crystal; space group; method; remark; result
rhombohedral RbLuO₂; R3̄m; r2SCAN; -; "cell volume (hexagonal axes) 194.9 Å³; number of atoms in the cell 12"
tetragonal Mg₂NbN₃; P4₂/mnm; r2SCAN; -; "cell volume 385.9 Å³; number of formula units Z 4"
orthorhombic Ti₃SiO; Cmcm; r2SCAN; -; cell volume (20 atoms) 259.2 Å³
tetragonal Rb₂CaH₄; I4/mmm; SevenNet-0 (machine-learned potential); -; "cell volume 301.0 Å³; number of atoms in the cell 14"
KH2AsO4; Fdd2; r2SCAN+rVV10; -; "cell volume 809.0 Å³; number of atoms in the cell 64; volume per atom 12.64 Å³"
orthorhombic HfNbSn; Fmm2; MACE-MPA-0 (machine-learned potential); -; "cell volume (Z = 4) 245.0 Å³; volume per atom 20.42 Å³"
SnGeSi5C; I-4; r2SCAN; -; "cell volume 297.9 Å³; number of atoms in the cell 16"
cubic ScZrZn₂; Fm3̄m; PBEsol; -; "cell volume 285.8 Å³; number of atoms in the cell 16"
alpha-HgS; -; PBE+D3(BJ); -; cell volume (Z = 3) 142.3 Å³
hexagonal K₂HfH₆; P6̄2m; PBEsol; -; "cell volume 110.2 Å³; number of formula units Z 1"
hexagonal La₂Si₃O₉; P6₃/m; r2SCAN+rVV10; -; "cell volume 397.0 Å³; number of formula units Z 2; volume per atom 14.18 Å³"
rhombohedral SrAg₂MnCl₆; R3̄; r2SCAN+U+rVV10; -; "cell volume (hexagonal axes, 30 atoms) 766.8 Å³; volume per atom 25.56 Å³"
IrO2; P42/mnm; PBEsol; -; "cell volume 63.65 Å³; number of atoms in the cell 6"
monoclinic IrOF₄; C2/c; r2SCAN+rVV10; -; "cell volume 300.5 Å³; number of formula units Z 4"
cubic Ti₂C; -; r2SCAN; -; cell volume (48 atoms) 640.8 Å³
Si4CSn3; Pm; r2SCAN; -; cell volume (Z = 1) 175.7 Å³
monoclinic KSb; P2₁/c; PBE+D3; -; cell volume (Z = 8) 589.4 Å³
hexagonal Na₃Sr₃Sb₂Bi; P6̄2m; PET-OMat-S (machine-learned potential); -; cell volume (9 atoms) 296.6 Å³
trigonal TiW₂O₈; P3̄m1; r2SCAN+D3(BJ); -; "cell volume 164.8 Å³; number of formula units Z 1"
NaSrAs; P-62m; r2SCAN+rVV10; -; "cell volume (Z = 3) 240.3 Å³; volume per atom 26.70 Å³"
tetragonal ZrO₂; P4₂/nmc; PET-OMat-S (machine-learned potential); -; "cell volume (6 atoms) 69.35 Å³; volume per atom 11.56 Å³"
sigma-Ni₂P₂O₇; P2₁/c; PBEsol; not the ground state; cell volume (22 atoms) 224.6 Å³
tetragonal CoNi₃; I4/mmm; PBEsol; -; "cell volume 83.08 Å³; number of atoms in the cell 8; volume per atom 10.38 Å³"
trigonal Ti₅Cu₃Pt₂; P3m1; r2SCAN; -; "cell volume 151.0 Å³; number of formula units Z 1"
PbZrO3; P4mm; r2SCAN; -; cell volume (5 atoms) 73.16 Å³
CsAgCl2; P4/nmm; PBEsol; -; "cell volume 240.0 Å³; number of formula units Z 2"
tetragonal MnNi₆Al; P4/mmm; MACE-MPA-0 (machine-learned potential); -; "cell volume (Z = 1) 90.87 Å³; volume per atom 11.36 Å³"
In4Bi3SbS4; P1; r2SCAN+D3(BJ); -; "cell volume 360.0 Å³; number of atoms in the cell 12; volume per atom 30.00 Å³"
orthorhombic SrZrO₃; Imma; vdW-DF; -; "cell volume 293.5 Å³; number of formula units Z 4"
rhombohedral CaCu₄As₂; R3̄m; LDA; -; "cell volume (hexagonal axes) 317.2 Å³; number of formula units Z 3"
VNbCO; P3m1; r2SCAN; -; cell volume (4 atoms) 40.21 Å³
tetragonal CoPt₄; I4/mmm; r2SCAN; -; "cell volume 145.3 Å³; number of atoms in the cell 10; volume per atom 14.53 Å³"